CrTiF6 (P-1) | r2SCAN+U | vib. entropy (50 K) 8.8 J/(mol K) | vib. entropy (100 K) 40.0 J/(mol K) | vib. entropy (200 K) 110.4 J/(mol K) | vib. entropy (298 K) 169.6 J/(mol K) | vib. entropy (600 K) 293.6 J/(mol K) | vib. entropy (1000 K) 392.0 J/(mol K)
BaBe2Si2O7 (Pnma) | DFT (r2SCAN) | vib. entropy (50 K) 12 J/(mol K) | vib. entropy (100 K) 42 J/(mol K) | vib. entropy (200 K) 109 J/(mol K) | vib. entropy (298 K) 172 J/(mol K) | vib. entropy (600 K) 326 J/(mol K) | vib. entropy (1000 K) 464 J/(mol K)
BaSrMnSe3 (Pnma) | r2SCAN+rVV10 | vib. entropy (50 K) 35.4 J/(mol K) | vib. entropy (100 K) 98.4 J/(mol K) | vib. entropy (200 K) 187.8 J/(mol K) | vib. entropy (298 K) 244.8 J/(mol K) | vib. entropy (600 K) 347.4 J/(mol K) | vib. entropy (1000 K) 423.6 J/(mol K)
CsCu3O2 (P-3m1) | DFT (r2SCAN) | vib. entropy (50 K) 40.2 J/(mol K) | vib. entropy (100 K) 87.6 J/(mol K) | vib. entropy (200 K) 154.2 J/(mol K) | vib. entropy (298 K) 201.6 J/(mol K) | vib. entropy (600 K) 296.4 J/(mol K) | vib. entropy (1000 K) 370.2 J/(mol K)
MgHg3S4 (P-43m) | r2SCAN+rVV10 | vib. entropy (50 K) 80.0 J/(mol K) | vib. entropy (100 K) 146.4 J/(mol K) | vib. entropy (200 K) 248.0 J/(mol K) | vib. entropy (298 K) 319.2 J/(mol K) | vib. entropy (600 K) 452.8 J/(mol K) | vib. entropy (1000 K) 552.8 J/(mol K)
LaZnAsO (R-3m) | DFT (r2SCAN) | vib. entropy (50 K) 12.4 J/(mol K) | vib. entropy (100 K) 41.6 J/(mol K) | vib. entropy (200 K) 91.6 J/(mol K) | vib. entropy (298 K) 126.8 J/(mol K) | vib. entropy (600 K) 193.2 J/(mol K) | vib. entropy (1000 K) 243.6 J/(mol K)
Zr2Pt2AlSb (I-42d) | DFT (r2SCAN) | vib. entropy (50 K) 18.0 J/(mol K) | vib. entropy (100 K) 64.2 J/(mol K) | vib. entropy (200 K) 142.8 J/(mol K) | vib. entropy (298 K) 197.4 J/(mol K) | vib. entropy (600 K) 298.2 J/(mol K) | vib. entropy (1000 K) 373.8 J/(mol K)
CmCl3 (P63/m) | DFT (r2SCAN) | vib. entropy (50 K) 0.54 k_B per atom | vib. entropy (100 K) 1.54 k_B per atom | vib. entropy (200 K) 3.19 k_B per atom | vib. entropy (298 K) 4.29 k_B per atom | vib. entropy (600 K) 6.33 k_B per atom | vib. entropy (1000 K) 7.85 k_B per atom
BiTiNbO6 (P1) | DFT (r2SCAN) | vib. entropy (50 K) 16.2 J/(mol K) | vib. entropy (100 K) 52.2 J/(mol K) | vib. entropy (200 K) 126.9 J/(mol K) | vib. entropy (298 K) 189.9 J/(mol K) | vib. entropy (600 K) 324.9 J/(mol K) | vib. entropy (1000 K) 433.8 J/(mol K)
BaCa2P2 (P-3m1) | r2SCAN+rVV10 | vib. entropy (50 K) 18.5 J/(mol K) | vib. entropy (100 K) 57.5 J/(mol K) | vib. entropy (200 K) 123.0 J/(mol K) | vib. entropy (298 K) 168.5 J/(mol K) | vib. entropy (600 K) 252.5 J/(mol K) | vib. entropy (1000 K) 315.5 J/(mol K)
RbCuF3 (I4/mcm) | DFT (r2SCAN) | vib. entropy (50 K) 14.0 J/(mol K) | vib. entropy (100 K) 47.5 J/(mol K) | vib. entropy (200 K) 106.0 J/(mol K) | vib. entropy (298 K) 148.5 J/(mol K) | vib. entropy (600 K) 230.0 J/(mol K) | vib. entropy (1000 K) 292.5 J/(mol K)
Mg3Ni3MnO8 (R-3m) | r2SCAN+U | vib. entropy (50 K) 4 J/(mol K) | vib. entropy (100 K) 34 J/(mol K) | vib. entropy (200 K) 132 J/(mol K) | vib. entropy (298 K) 231 J/(mol K) | vib. entropy (600 K) 454 J/(mol K) | vib. entropy (1000 K) 636 J/(mol K)
AgCuSe (Cmcm) | DFT (r2SCAN) | vib. entropy (50 K) 34.2 J/(mol K) | vib. entropy (100 K) 67.8 J/(mol K) | vib. entropy (200 K) 112.8 J/(mol K) | vib. entropy (298 K) 141.0 J/(mol K) | vib. entropy (600 K) 192.6 J/(mol K) | vib. entropy (1000 K) 230.4 J/(mol K)
Ca4MgSe5 (R-3m) | r2SCAN+rVV10 | vib. entropy (50 K) 29 J/(mol K) | vib. entropy (100 K) 111 J/(mol K) | vib. entropy (200 K) 249 J/(mol K) | vib. entropy (298 K) 341 J/(mol K) | vib. entropy (600 K) 510 J/(mol K) | vib. entropy (1000 K) 636 J/(mol K)
CaGd2O4 (Pnma) | DFT (r2SCAN) | vib. entropy (50 K) 13.3 J/(mol K) | vib. entropy (100 K) 47.6 J/(mol K) | vib. entropy (200 K) 116.2 J/(mol K) | vib. entropy (298 K) 171.5 J/(mol K) | vib. entropy (600 K) 282.8 J/(mol K) | vib. entropy (1000 K) 369.6 J/(mol K)
BaAg2S2 (P-3m1) | DFT (r2SCAN) | vib. entropy (50 K) 43.0 J/(mol K) | vib. entropy (100 K) 96.5 J/(mol K) | vib. entropy (200 K) 169.5 J/(mol K) | vib. entropy (298 K) 216.5 J/(mol K) | vib. entropy (600 K) 301.5 J/(mol K) | vib. entropy (1000 K) 365.0 J/(mol K)